Calculated properties

Crystal & Symmetry & Method & Result \\
\hline
CsSbBr$_4$ & P2$_1$/c, No. 14 & r2SCAN+rVV10 & Sb quadrupolar coupling constant C$_Q$ (absolute value) 134 MHz; highest pure quadrupole resonance frequency of antimony 37.8 MHz \\
NbNiAuAl & P4mm & r2SCAN meta-GGA & Ni quadrupolar coupling constant C$_Q$ (absolute value) 3.07 MHz; highest pure quadrupole resonance frequency of nickel 1.54 MHz; electric field gradient V$_{zz}$ at Al 0.33 ×10²¹ V/m²; asymmetry parameter η of the Al EFG tensor 0.00; Al quadrupolar coupling constant C$_Q$ (absolute value) 1.18 MHz; highest pure quadrupole resonance frequency of aluminum 0.355 MHz \\
RbGeBrF$_2$ & P2$_1$/m, No. 11 & r2SCAN+rVV10 & Ge quadrupolar coupling constant C$_Q$ (absolute value) 82.8 MHz; highest pure quadrupole resonance frequency of germanium 13.7 MHz; electric field gradient V$_{zz}$ at Br 22.2 ×10²¹ V/m²; asymmetry parameter η of the Br EFG tensor 0.02; Br quadrupolar coupling constant C$_Q$ (absolute value) 166 MHz; highest pure quadrupole resonance frequency of bromine 82.8 MHz \\
C$_{10}$H$_8$BrNO$_2$ & P$\bar{1}$, No. 2 & r2SCAN+rVV10 & Br quadrupolar coupling constant C$_Q$ (absolute value) 531 MHz; highest pure quadrupole resonance frequency of bromine 266 MHz \\
ordered Na$_{1.5}$Li$_{0.5}$ThSe$_3$ & C2/m, No. 12 & r2SCAN+rVV10 & Th quadrupolar coupling constant C$_Q$ (absolute value) 534 MHz; highest pure quadrupole resonance frequency of thorium 160 MHz \\
monoclinic Na₂ZrGeSe₄ & P2/m & r2SCAN meta-GGA & Ge quadrupolar coupling constant C$_Q$ (absolute value) 8.49 MHz; highest pure quadrupole resonance frequency of germanium 1.41 MHz \\
BaPd$_2$Ag$_{10}$ & Fmmm, No. 69 & r2SCAN meta-GGA & Pd quadrupolar coupling constant C$_Q$ (absolute value) 101 MHz; highest pure quadrupole resonance frequency of palladium 26.7 MHz \\
BaSrAl2Si2 & P-3m1 & r2SCAN meta-GGA & Sr quadrupolar coupling constant C$_Q$ (absolute value) 4.12 MHz; highest pure quadrupole resonance frequency of strontium 0.686 MHz; electric field gradient V$_{zz}$ at Al 0.61 ×10²¹ V/m²; asymmetry parameter η of the Al EFG tensor 0.00; Al quadrupolar coupling constant C$_Q$ (absolute value) 2.16 MHz; highest pure quadrupole resonance frequency of aluminum 0.648 MHz \\